Compound; Symmetry; Functional; Result
BaPt; Cmcm; r2SCAN, harmonic, at constant volume; C_V(298 K) from r2SCAN harmonic phonons 49.4 J/(mol K)
NbMnPd₂ intermetallic; P4/mmm; r2SCAN meta-GGA; "energy above the hull (EAH) 139 meV atom⁻¹; cohesive energy per atom 4.77 eV/atom; density of states at the Fermi energy 0.41 per eV per atom; band-structure Sommerfeld coefficient γ_band 3.88 mJ/(mol K²); mass density 9.85 g cm⁻³"
BaPt2As2; I4/mmm; r2SCAN meta-GGA; "energy above the hull (EAH) 79 meV atom⁻¹; cohesive energy per atom 4.66 eV/atom; density of states at the Fermi energy 0.44 per eV per atom; band-structure Sommerfeld coefficient γ_band 5.20 mJ/(mol K²); mass density 10.28 g cm⁻³; heat of formation with spin-orbit effects included -0.814 eV/atom"
CuSb; P63/mmc; r2SCAN, harmonic; "r2SCAN first phonon gap ω_top/ω_bottom (no gap = 1) 1; DFT-r2SCAN zero point energy 21.3 meV atom⁻¹; DFT (r2SCAN) vibrational entropy at T = 298 K 84.2 J/(mol K)"
ordered Mg₀.₅Zn₀.₅Te; Pmn2₁; r2SCAN+rVV10; "isochoric heat capacity C_V at T = 50 K 20.2 J/(mol K); isochoric heat capacity C_V at T = 100 K 34.6 J/(mol K); isochoric heat capacity C_V at T = 200 K 44.8 J/(mol K); isochoric heat capacity C_V at T = 298 K 47.4 J/(mol K); isochoric heat capacity C_V at T = 600 K 49.2 J/(mol K); isochoric heat capacity C_V at T = 1000 K 49.6 J/(mol K)"
Li₄ZnTeO₆; C2/m; r2SCAN, harmonic; "r2SCAN first phonon gap ω_top/ω_bottom (no gap = 1) 1; DFT-r2SCAN zero point energy 69.8 meV atom⁻¹; DFT (r2SCAN) vibrational entropy at T = 298 K 200 J/(mol K)"
Ba2Pd2Zn; R-3m; r2SCAN+rVV10; "energy above the hull (EAH) 55 meV atom⁻¹; cohesive energy per atom 3.49 eV/atom; density of states at the Fermi energy 0.65 per eV per atom; band-structure Sommerfeld coefficient γ_band 7.60 mJ/(mol K²); mass density 5.59 g cm⁻³"
barium silver sulfide (BaAg₂S₂); I4/mmm; PET-OMAD-S (machine-learned potential); S at 298.15 K 215.05 J/(mol K)